[LAK] Al2O3 [C2/c], (110) surface, 9.3 Å film: surface electron affinity = 3.72 eV [experiment: Al2O3 (amorphous): surface electron affinity = 3 eV]
[hybrid DFT (HSE06)] SrRuO4(101) [I4_1/a], top layer Sr, then O, from the bulk band edges: surface electron affinity = 3.12 eV
[AM05] CuBiSF2(110) [Cmcm], 3.7 Å slab: surface electron affinity = 3.21 eV
[hybrid DFT (HSE06)] Zn2SnO4(111) [Cmmm], top layer 2 O, then Zn, from the bulk band edges: surface electron affinity = 4.74 eV [experiment: Zn2SnO4 (Fd-3m): surface electron affinity = 4.33 eV]